CaAu2Zn [#166] was studied in DFT-r2SCAN, where its nearest-neighbour Au–Zn distance equals 2.67 Å and its nearest-neighbour Ca–Au distance equals 3.09 Å. AgGa4AlSe8 [P-42m] (on the lattice of AgIn4AlSe8) was studied in MS2, where its hole effective mass m_h* harmonically averaged over directions equals 1.543 m0. Within DFT-r2SCAN, TiRhSi [#11] is found to have a bare Drude plasma energy of 2.69 eV, a minimum Drude plasma frequency over polarization directions of 1.41 eV, a lowest plasmon frequency of 20.37 eV, a solar absorptivity of the opaque material of 43 %, a visible light transmittance of a 10 nm film of 18 % and a hyperbolic bandwidth of 0.00 eV. Within DFT-r2SCAN, Ni4IrPd [#123] is found to have an abs(m_spin) on Ni (SOC) of 0.83 μB, an abs(m_spin) on Ir (SOC) of 0.54 μB, an abs(m_spin) on Pd (SOC) of 0.22 μB and a net μ_spin (SOC) of 3.79 μB per formula unit. Y4Hf5N10 [#8] was studied in DFT-r2SCAN, where its rigidity modulus equals 131 GPa and its elastic modulus equals 322 GPa. The complex formed by a Cd dopant on a Ga site and a Mg dopant on a Ga site (CdGa–MgGa) in GaN was studied in DFT-r2SCAN, where its (0/-) defect level above the top of the valence band equals 0.21 eV and its (-/2-) defect level above the top of the valence band equals 0.76 eV. CaSc2O4 [#63] was studied in DFT-r2SCAN (remark: without LO-TO splitting), where its highest-frequency Γ mode without LO–TO splitting equals 681 1/cm. Within DFT-PBEsol, Y2PdSn [Amm2] (remark: without LO-TO splitting) is found to have a highest-frequency Γ mode without LO–TO splitting of 190 1/cm. Within r2SCAN+rVV10 shifted to the HSE06 gap, Rb2PbGeI6 [#225] is found to have a long-wavelength refractive index of 2.62, an electronic dielectric constant of 6.86, a RI at 589 nm of 3.30, a photon energy hν at the 1 per micron onset of direct absorption of 1.25 eV, a computed blueshift of the absorption onset from the bandgap of 0.05 eV and a photon energy hν at the 10 per micron onset of direct absorption of 2.00 eV. Within DFT-r2SCAN, GdFeNi [#74] is found to have a computed band gap of 0.00 eV. A (0001)-oriented surface of Y2Pt6Si [#166] (17.3 Å film) was studied in DFT-PBEsol, where its surface energy σ equals 1.10 J/m2. Within DFT-r2SCAN, Ca2Pt6GaB [#166] is found to have a V/N of 17.7 Å^3/atom. Cs2LiLuCl6 [Fm-3m] was studied in r2SCAN+rVV10, where its mean Bader effective charge Q_B of Cs equals 0.87 e, its mean Bader effective charge Q_B of Li equals 0.92 e, its mean Bader effective charge Q_B of Lu equals 2.13 e and its mean Bader effective charge Q_B of Cl equals -0.80 e. Sb2Ga2PAs3 [#25] was studied in DFT-PBEsol, where its lowest zone-center optical phonon frequency (negative if imaginary) equals -68.90 1/cm. Within DFT-r2SCAN, a (010)-oriented surface of Sr2Ir(OH)8 [#14] (H-terminated, with O beneath) is found to have a mean of the two principal surface stresses (tension positive) of 0.6 N/m. Within DFT-r2SCAN, Mn2Fe3Ga3 [#47] is found to have an enthalpy of formation of -0.13 eV/atom. half-Heusler NbRuSb (-3.6% biaxial strain in the (001) plane) was studied in PBEsol+DMFT, where its computed band gap equals 0.27 eV. CsKCAs2 [#8] (1 + 1 superlattice) was studied in DFT-r2SCAN, where its enthalpy of formation equals -0.13 eV/atom. Within r2SCAN+rVV10, SiC0.442N0.481 glass (2.590 g/cm3) (remark: a learned potential made the glass) is found to have a high-frequency relative permittivity (ε_∞) of 7.80 and an ε_static of 13.1. CsSc2OTeSe [#99] was studied in DFT-r2SCAN, where its V/N equals 26.1 Å^3/atom. Within DFT-r2SCAN, MnB2 [#71] is found to have a L* of 75, a colour parameter a* of -2, a CIELAB yellow-blue coordinate b* of 2 and a CIE 1976 a,b chroma of 3. ZrCoP [#62] was studied in DFT-r2SCAN, where its stiffness coefficient c11 equals 359 GPa, its stiffness coefficient c12 equals 137 GPa, its stiffness coefficient c13 equals 121 GPa, its stiffness coefficient c22 equals 356 GPa, its stiffness coefficient c23 equals 145 GPa and its stiffness coefficient c33 equals 330 GPa. LiMg4V3O12 [#122] was studied in r2SCAN + SOC, where its energy separation of the spin-split valence bands equals 0.00 meV and its conduction-band spin splitting equals 0.00 meV. Within r2SCAN and PBEsol+U, In3CrS6 [R3] (remark: signs depend on the cell's orientation) is found to have a piezoelectric stress coefficient e11 of -0.13 C/m², a piezoelectric stress coefficient e14 of -0.04 C/m², a piezoelectric stress coefficient e15 of -0.02 C/m², a piezoelectric stress coefficient e22 of -0.09 C/m², a piezoelectric stress coefficient e31 of 0.07 C/m² and a piezoelectric stress coefficient e33 of 0.29 C/m². Within DFT-r2SCAN, Ca3N2 [Pbcn] is found to have a nearest-neighbour Ca–N distance of 2.39 Å. Within DFT-r2SCAN, Sc5AgIn4 [#123] is found to have an optical reflectivity R at 450 nm of 51 %, an optical reflectivity R at 550 nm of 49 %, an optical reflectivity R at 633 nm of 48 % and an optical reflectivity R at 650 nm of 48 %. Within DFT-r2SCAN, Y3Zr3TaN8 [R-3m] is found to have an EFG V_zz (Ta) of 1.91 ×10²¹ V/m², a η_Q(Ta) of 0.00, a Ta NQCC (absolute value) of 146 MHz and a Ta NQR frequency ν_NQR (highest line) of 31.3 MHz. WVTe4 [#187] was studied in DFT-HSE06 (remark: doubtful), where its hole effective mass m_h* harmonically averaged over directions equals 1.307 m0. Within B3LYP, monazite NdPO4 is found to have an electronic dielectric constant of 3.13. Within DFT-r2SCAN, HfPd6Zn [#123] (-0.75% biaxial strain in the (001) plane) is found to have a lowest zone-center optical phonon frequency (negative if imaginary) of 97.04 1/cm. Y12Ni5Bi [#71] was studied in DFT-r2SCAN, where its Fermi-level density of states equals 0.84 per eV per atom. Within r2SCAN+rVV10, KLa3NiPtTe3 [#164] is found to have a volumetric mass density of 6.53 g/cm3, an atomization energy per atom of 4.96 eV/atom and a density of states at the Fermi energy of 0.438 per eV per atom.